PBEsol gives tetragonal Cs$_2$CaMgBi$_2$ (P$\bar{4}$m2, #115) (remark: doubtful) a static relative permittivity of 13.
PBEsol gives tetragonal K$_2$RbNbO$_4$ (I$\bar{4}$, #82) a static relative permittivity of 6.
r²SCAN+U and HSE06 gives monoclinic Ca$_2$YWO$_6$ (P2$_1$/c, #14) a static relative permittivity of 26.
PBEsol predicts that hexagonal La2O3 (P-3m1) (-1.5% uniaxial strain along [11-20]) has a static relative permittivity of 26. Experimentally, unstrained La2O3 (P-3m1) has a static permittivity of 30 (approximate).
PBEsol gives beta-silver tetraiodocadmate (I$\bar{4}$2m, #121) (biaxially strained by -1.2% in the (100) plane) a static relative permittivity of 7.
PBEsol predicts that LaAlS2 (Pmn21) has a static relative permittivity of 28.
r2SCAN predicts that monoclinic lithium zinc orthogermanate (Pc, #7) has a static relative permittivity of 7.
PBEsol predicts that Na₂Cs₂OIBr (I4mm) has a static relative permittivity of 8.
revPBE gives orthorhombic BaGd$_2$ZnO$_5$ (Pnma, #62) a static relative permittivity of 30. When BaGd2ZnO5 (Pnma) is measured, the static permittivity is 17.2 (ceramic, at 9.8 GHz).
PBEsol predicts that orthorhombic Al$_2$GaPAs$_2$ (Imm2, #44) (shear strain of +6.75% between the [100] and [001] directions) (remark: doubtful) has a static relative permittivity of 12.
r²SCAN and PBEsol+U gives orthorhombic LaCrS$_3$ (Pnma, #62) a static relative permittivity of 21.